First-principles data

Calculations on ordered Rb1.5K0.5O3 in C2/c, no. 15 with r2SCAN meta-GGA yield a states at the Fermi level per eV per atom of its element (O 2p) of 0.88.
With r2SCAN meta-GGA, we obtain for GdNiIn2 in Cmcm, no. 63 an elastic constant (C44) of 47.5 GPa, an elastic constant (C55) of 77.0 GPa and an elastic constant (C66) of 34.5 GPa.
With r2SCAN meta-GGA, we obtain for LaSi in Cmcm a density of 5.35 g/cm³, an energy above competing phases of -33 meV/atom, a cohesive energy of 5.11 eV/atom and a states at Fermi level of 0.46 per eV per atom. In experiments on LaSi (Pnma), the density is 5.43 g/cm³ (X-ray).
With r2SCAN+rVV10, we obtain for the single-layer MoSe2/Rh(110) interface a unrelaxed work of separation of 1.51 J/m², a spacing of 2.25 Å and a work function of the contact of 4.54 eV.
Calculations on ZrTaC2 in R-3m, no. 166 with r2SCAN meta-GGA yield a shear modulus of 209 GPa and a Young's modulus of 503 GPa.
With r2SCAN meta-GGA, we obtain for HgBeSe2 in I-42d, no. 122 an energy above hull of 30 meV/atom, a cohesive energy of 2.90 eV/atom, a density of 6.82 g/cm³ and a formation energy with spin-orbit coupling of -0.578 eV/atom.
Calculations on Cu8Se3O in F-43m, no. 216 with r2SCAN0 yield a calculated band gap of 3.5 eV.
With r2SCAN meta-GGA, we obtain for NbNi3Al2 in P4/mmm, no. 123 an electrons per atom (filled shells, Nb 4d) of 4.3, a band centre from the Fermi level (filled shells, Nb 4d) of -2.46 eV, an electrons per atom (filled shells, Ni 3d) of 8.9, a band centre from the Fermi level (filled shells, Ni 3d) of -2.45 eV, an electrons per atom (filled shells, Al 3p) of 2.5 and a band centre from the Fermi level (filled shells, Al 3p) of -4.52 eV.
Calculations on CaIr3B2 in P6/mmm with r2SCAN meta-GGA yield an electrons per atom (filled shells, Ir 5d) of 8.0, a band centre from the Fermi level (filled shells, Ir 5d) of -3.59 eV, an electrons per atom (filled shells, B 2p) of 2.6 and a band centre from the Fermi level (filled shells, B 2p) of -5.15 eV.
With r2SCAN meta-GGA, we obtain for Mg4RhAg in P4/mmm, no. 123 (remark: metallic, and in good metals electrons carry most of the heat) an electronic thermal conductivity by Wiedemann Franz at 300 K of 120 W/(m K), a bulk over shear modulus of 1.57, a longitudinal sound speed of 5.11 km/s, a transverse sound speed of 3.00 km/s, a mean sound speed of 3.33 km/s, a Debye temperature of 378 K and a minimum lattice thermal conductivity of 0.90 W/(m K).
With DFT (PBEsol), we obtain for Sr2NiWO6 in I4/m (+1% uniaxial strain along [001]) (remark: doubtful) a mean electron effective mass of 0.69 m_e.
With DFT (PBEsol), we obtain for rock-salt ZnTe in Fm-3m a density of 7.091 g/cm³, a mean distance to the nearest neighbour of 2.827 Å, a lattice constant a of 5.654 Å and a mean distance from the Zn site to its 6 nearest neighbours of 2.827 Å. In the lab, ZnTe (sphalerite type, F-43m) shows a density of 5.641 g/cm³ (298 K, X-ray diffraction).
Calculations on Gd2WO6 in P212121, no. 19 with r2SCAN meta-GGA yield an electron mass (along a) of 4.2 m_e, an electron mass (along b) of 20 m_e and an electron mass (along c) of 44 m_e.
With r2SCAN meta-GGA, we obtain for Mg14AlSi in P-6m2 a states at the Fermi level per eV per atom of its element (Al 3p) of 0.53 and a states at the Fermi level per eV per atom of its element (Si 3p) of 0.67.
Calculations on a rhombohedral KErS2(10-14)/tetragonal BaTiO3(210) junction with r2SCAN+rVV10 yield a work of separation of 1.47 J/m², a shortest distance across of 2.23 Å and an interface dipole of -0.0485 eV.
With r2SCAN+rVV10, we obtain for Ba2SrIn2As4 in C2/m, no. 12 a bulk modulus of 42 GPa.